Simulation summary

In6SbAs4P in Cm
functional: r2SCAN meta-GGA
unit cell volume (Z = 2): 696.8 Å³

MoTa3W2 in P4/mmm
functional: EAM (force field)
cell volume (Z = 1): 100.5 Å³

BrLaS4Sc2 in P4/mmm
functional: DFT (PBEsol)
unit cell volume: 228.5 Å³
number of formula units Z: 1

Pt2Mo-type MoNi2 in Immm
functional: DFT (PBEsol)
unit-cell volume: 71.28 Å³
number of atoms in the cell: 6
volume per atom: 11.88 Å³

Zn6InSn in P-6m2
functional: MACE-MPA-0 (machine-learned potential)
unit cell volume (8 atoms): 148.4 Å³

B2CaRh2 in Fddd
functional: PET-OMAD-S (machine-learned potential)
volume of the conventional unit cell (Z = 8): 564.7 Å³
volume per atom: 14.12 Å³

AuPtSrZn in R3m
functional: r2SCAN meta-GGA
conventional cell volume (hexagonal axes): 270.4 Å³
number of formula units Z: 3

RbAg2TaCl8 in P-1
functional: r²SCAN+rVV10
cell volume (Z = 1): 305.3 Å³